| Formula | Functional | Wire grid's extinction ratio at 365 nm [dB] | Wire grid's transmittance at 365 nm [%] |
|---|---|---|---|
| rhombohedral silver antimony ditelluride | Meep, on r2SCAN+rVV10 | 28.3 | 80 |